Simulation summary

1. TaW3 in P4/mmm: HSE06 average volume per atom 16.3 Å³/atom
2. C₂F₃N in P2₁/c, monoclinic, at 1.5 GPa: LDA average volume per atom 11.3 Å³/atom